Computed values

HfO2 in Pca21, Si on Hf's site next to a vacancy of Hf
functional: hybrid DFT (HSE06)
remark: the host may rearrange around Si_Hf–v_Hf(-2); Si_Hf–v_Hf(-4) may not be converged
(2−/4−) transition level above the valence band: 1.90 eV
(2−/4−) transition level below the conduction band: 4.19 eV

monoclinic HfTl₂Se₃ in P2₁/m, No. 11, Seᵢ
functional: r2SCAN+rVV10 with HSE06 band edges
remark: further charges may be stable
(0/2−) transition level above the valence band: 0.69 eV
(0/2−) transition level below the conduction band: 0.34 eV

orthorhombic ordered Sn₀.₅Ge₀.₅O₂ in Cmmm, No. 65, Geᵢ
functional: hybrid DFT (HSE06)
remark: further charges may be stable
(4+/2+) transition level above the valence band: 2.21 eV
(4+/2+) transition level below the conduction band: 0.76 eV
(2+/+) double donor level above the valence band: 2.89 eV
(2+/+) double donor level below the conduction band: 0.08 eV
(+/0) donor level above the valence band: 2.95 eV
(+/0) donor level below the conduction band: 0.02 eV

monoclinic zirconia in P2₁/c, No. 14, (Ti_Zr–V_O) defect complex
functional: DFT (r2SCAN)
(3+/2+) triple donor level above the valence band: -0.35 eV
(2+/+) double donor level above the valence band: 2.67 eV
(+/0) donor level above the valence band: 3.37 eV
(0/−) acceptor level above the valence band: 3.73 eV

fluorite calcium fluoride, (O_F–Fᵢ) defect complex
functional: hybrid DFT (HSE06)
remark: O_F–F_i(+1) has rearranged away from the named sites
(+/0) donor level above the valence band: 1.68 eV
(+/0) donor level below the conduction band: 7.78 eV

K2LiInAs2 in Cmce, Mg on In's site
functional: hybrid DFT (HSE06)
(0/−) acceptor level above the valence band: 0.07 eV
(0/−) acceptor level below the conduction band: 1.35 eV

orthorhombic BaSbO₂Cl in Cmcm, No. 63, Sn_Sb
functional: r2SCAN with HSE06 band edges
(+/0) donor level above the valence band: 0.78 eV
(+/0) donor level below the conduction band: 3.20 eV
(0/−) acceptor level above the valence band: 1.44 eV
(0/−) acceptor level below the conduction band: 2.54 eV

trigonal ordered AgIn₀.₅Al₀.₅O₂ in P3̄m1, No. 164, V_Ag
functional: DD-RSH-CAM
remark: further charges may be stable
(0/−) acceptor level above the valence band: 0.76 eV
(0/−) acceptor level below the conduction band: 2.00 eV